DFT results

Within r2SCAN, SrAuO2 [C2/m, No. 12] is found to have a static dielectric constant κ of 13.8.
Within r2SCAN+U, Mg30NiCoO32 [P4/mmm, No. 123] is found to have a bulk modulus divided by modulus of rigidity of 1.28, a longitudinal speed of sound of 9.54 km/s, a shear wave velocity of 5.90 km/s, a Debye-averaged speed of sound of 6.51 km/s, a θ_D of 922 K and a minimum lattice thermal conductivity κ_min of 2.7 W m-1 K-1.
Within r2SCAN, Ti2Ag [I4/mmm, No. 139] (uniaxial strain ∥ [001]: -1.5%) is found to have a calculated band gap of 0.00 eV.
N-type conduction in BaAu2GeSe2S2 [C2, No. 5] was studied in HSE06 with spin–orbit coupling, where its S at carrier concentration 1e+18 cm⁻³ and T = 300 K equals -431 μV/K, its S at carrier concentration 1e+19 cm⁻³ and T = 300 K equals -238 μV/K, its S at carrier concentration 1e+20 cm⁻³ and T = 300 K equals -84 μV/K and its S at carrier concentration 1e+21 cm⁻³ and T = 300 K equals -34 μV/K.
CsAcMgS3 [P2_1/m, No. 11] was studied in r2SCAN+rVV10, where its Mg–S nearest-neighbor distance equals 2.39 Å, its Ac–S nearest-neighbor distance equals 2.94 Å and its Cs–S nearest-neighbor distance equals 3.56 Å.
C4H12F10N2Th2 [P2_1/c, No. 14] was studied in r2SCAN+rVV10, where its electron effective mass equals 26.00 m_e.
Within r2SCAN with HSE06 band edges, a Ti_{Ta} center in Li4Ta3NbO12 [R3, No. 146] (3a site (0, 0, 0.89), most favorable growth conditions for the defect) is found to have an E_f(q = -1, E_F = E_VBM) of 2.93 eV.
A (0 0 1)-oriented surface of Fe2O2(TeO3) [P2_1/c, No. 14] (O termination above O and Fe, from the bulk band edges) was studied in HSE06, where its surface ionization potential equals 7.85 eV.
Within PET-OMat-S (machine-learned potential), a neutral V_{Pt} center in BaPtSi3 [I4mm, No. 107] (25-atom cell, μ_i = μ_i(pure element)) is found to have a defect formation enthalpy ΔH_f of 3.49 eV.
Ir3Ga2Al [P4/mmm, No. 123] was studied in PET-OMat-S (machine-learned potential), where its c44 equals 87.26 GPa, its Voigt-Reuss-Hill Poisson ratio ν_VRH equals 0.367, its longitudinal wave velocity of the polycrystalline aggregate equals 4.527 km/s, its aggregate shear-wave velocity V_S equals 2.072 km/s and its θ_D from elastic constants equals 287.8 K.
The (110) surface of SnPo [F-43m] (7.6 Å film) was studied in r2SCAN, where its surface ionization potential equals 4.49 eV.
Within r2SCAN, SrNiGe [Pnma, No. 62] is found to have a L* of 72, a CIELAB red-green coordinate a* of 1, a CIELAB b* of 8 and a C* of 8.